With GGA-PBEsol, we obtain for NiAlGe in F-43m (at 4 GPa) a lowest optical phonon at the zone centre (negative if imaginary) of 225.3 cm⁻¹.